First-principles data

| crystal | symmetry | system | method | result |
|---|---|---|---|---|
| C14H18Cl2N2O2 | P-1, No. 2 | - | r2SCAN+rVV10 | distance to the next valence band 0.16 eV |
| Zr6CuSe2 | P-62m, No. 189 | - | r2SCAN meta-GGA | plasma frequency 2.27 eV; rms Fermi velocity 3.01 ×10⁵ m/s; resistivity times mean free path 31.4 ×10⁻¹⁶ Ω m²; lowest plasma frequency 1.52 eV; highest plasma frequency 3.28 eV; resistivity times mean free path along best axis 16.1 ×10⁻¹⁶ Ω m² |
| B19 WIr(001) surface | - | - | r2SCAN meta-GGA | surface energy 2.69 J/m² |
| γ-Li3PO4(100) covered by fcc Al(110) | - | - | r2SCAN+rVV10 | shortest distance across 1.99 Å; interface dipole 2.00 eV |
| NH5VSe2O7 | P21/m, No. 11 | - | r2SCAN+U | field gradient Vzz (N) 0.71 ×10²¹ V/m²; field gradient's asymmetry (N) 0.82; quadrupole coupling size (N) 0.350 MHz; highest NQR line (N) 0.334 MHz; field gradient Vzz (V) 7.44 ×10²¹ V/m²; field gradient's asymmetry (V) 0.03 |
| PbFCl-type BaHBr(101) covered by orthorhombic PtF4(010) | - | - | r2SCAN+rVV10 | shortest distance across 2.39 Å |
| Ca2NiIrO6 | P21/c | - | r2SCAN+U | bulk modulus 156 GPa |
| TmAsS | Pnma, No. 62 | - | r2SCAN meta-GGA | electrons per atom (filled shells, Tm 5d) 2.0; electrons per atom (filled shells, As 4s) 1.6; band centre from the Fermi level (filled shells, As 4s) -10.94 eV; electrons per atom (filled shells, As 4p) 3.4; electrons per atom (filled shells, S 3p) 4.7; band centre from the Fermi level (filled shells, S 3p) -3.40 eV |
| Zn3BeSe4 | P-43m, No. 215 | for T = 300 K | r2SCAN meta-GGA | lattice thermal conductivity 16 W/(m K); isotopically pure lattice thermal conductivity 17 W/(m K); lattice thermal conductivity in 100 nm grains 7.3 W/(m K); lattice thermal diffusivity 8.9 mm²/s; isochoric heat capacity 1.79 MJ/(m³ K); heat capacity weighted anharmonic linewidth percent of frequency 0.67 |
| LaTaO4 | P21/c | - | r2SCAN meta-GGA | electron effective mass 0.71 electron masses |
| HfZrMoZn | F-43m | neutral Hf vacancy, 32-atom cell | HSE06 hybrid DFT | density of states within about 0.4 eV of the Fermi level 0.636 states/eV per atom |
| BaCrSbO6 | P312 | - | r2SCAN+U | electrons per atom (filled shells, Ba 5p) 5.9; band centre from the valence band top (filled shells, Ba 5p) -10.43 eV; electrons per atom (filled shells, Cr 3d) 3.8; band centre from the valence band top (filled shells, Cr 3d) -3.48 eV; electrons per atom (filled shells, Sb 5s) 0.7; band centre from the valence band top (filled shells, Sb 5s) -7.57 eV |